Compound; Space group; Method; Remark; Result
trigonal ordered MoSe0.5Te1.5; P3m1; rev-vdW-DF2; -; "cell volume V 144.3 Å³; number of atoms in the cell 6"
orthorhombic AlGaB4; Immm; DFT (PBEsol); -; "cell volume V 107.4 Å³; number of formula units Z 2"
orthorhombic WIrPt; Pnma; r2SCAN meta-GGA; -; "cell volume V 178.7 Å³; number of atoms in the cell 12; volume per atom 14.89 Å³"
CdGaI3; R-3; r2SCAN+rVV10; -; "cell volume V (hexagonal axes) 1096 Å³; number of formula units Z 6"
cubic WO3; -; DFT (PBE); -; cell volume V (Z = 1) 56.38 Å³
Pt8Li; I4/mmm; SOGGA; -; "cell volume V 258.8 Å³; number of atoms in the cell 18"
orthorhombic GaAl2Bi3; Imm2; optB88-vdW; -; "cell volume V 403.1 Å³; number of atoms in the cell 12"
rhombohedral CoNiGeSi3; R3m; SevenNet-0 (machine-learned potential); -; "cell volume V (hexagonal axes) 243.9 Å³; number of atoms in the cell 18"
trigonal CuInS2; P3m1; PET-MAD-S 1.6+D3(BJ) (machine-learned potential); -; "cell volume V 83.41 Å³; number of formula units Z 1"
tetragonal MgSiSb2; I-42d; r2SCAN meta-GGA; -; "cell volume V 484.6 Å³; number of formula units Z 4"
orthorhombic NbWNi2Ge2; Pmn2_1; DFT (PBEsol); -; "cell volume V 162.9 Å³; number of formula units Z 2"
cubic CaPd3P; Pm-3m; DFT (PBEsol); -; "cell volume V 92.50 Å³; number of atoms in the cell 5; volume per atom 18.50 Å³"
β-Ga2O3; C2/m; r2SCAN meta-GGA; -; "cell volume V 211.9 Å³; number of atoms in the cell 20"
cubic Li2CrO4; Fd-3m; DFT (PBEsol); -; cell volume V (Z = 8) 540.4 Å³
monoclinic CaSc2ZrO6; P2_1/c; DFT (PBEsol); -; cell volume V (20 atoms) 251.5 Å³
tetragonal Fe3InCd2; P4/mmm; r2SCAN meta-GGA; -; cell volume V (6 atoms) 97.91 Å³
FeNi3S4; P-43m; DFT (PBEsol); -; cell volume V (8 atoms) 127.8 Å³
2H-BaNiO3; -; vdW-DF-C09; -; "cell volume V 128.9 Å³; number of atoms in the cell 10"
rhombohedral LiGa2TaO6; R3; r2SCAN meta-GGA; -; "cell volume V (hexagonal axes) 303.3 Å³; number of atoms in the cell 30; volume per atom 10.11 Å³"
hexagonal CuSCN; P6_3mc; r2SCAN meta-GGA; -; "cell volume V 135.7 Å³; number of formula units Z 2"
HgTe; P3221; r2SCAN meta-GGA; -; "cell volume V 196.6 Å³; number of formula units Z 3"
monoclinic Fe5O3F7; C2; r2SCAN+U; -; "cell volume V 689.4 Å³; number of formula units Z 4"
trigonal B3N2As; P3m1; r2SCAN meta-GGA; -; cell volume V (Z = 1) 50.02 Å³
tetragonal Al3GaN4; P-4m2; DFT (PBEsol); -; "cell volume V 85.60 Å³; number of formula units Z 1"
tetragonal ordered Na2Se0.5S0.5; P4/mmm; revPBE; -; cell volume V (6 atoms) 157.1 Å³
monoclinic PdNi3Si4; Pm; GFN1-xTB (tight binding); doubtful: it relaxed to a cell whose proportions differ from the given one's by over 8%; "cell volume V 115.0 Å³; number of atoms in the cell 8"
tetragonal NiCuAu2; P4/mmm; r2SCAN meta-GGA; -; cell volume V (Z = 1) 56.76 Å³
monoclinic SrThBr6; C2/m; r2SCAN+D3(BJ); -; cell volume V (Z = 2) 606.2 Å³
Y2SbTe; R-3m; r2SCAN meta-GGA; -; "cell volume V (hexagonal axes, Z = 3) 356.4 Å³; volume per atom 29.70 Å³"
cubic ordered Mg0.75Zn0.25O; Pm-3m; DFT (PBE); -; "cell volume V 79.51 Å³; number of atoms in the cell 8"
rhombohedral Li2UZrO6; R3; r2SCAN meta-GGA; -; "cell volume V (hexagonal axes) 354.0 Å³; number of formula units Z 3; volume per atom 11.80 Å³"
rhombohedral BaSr7MnTi7O24; R3m; r2SCAN+U; -; "cell volume V (hexagonal axes, Z = 3) 1433 Å³; volume per atom 11.94 Å³"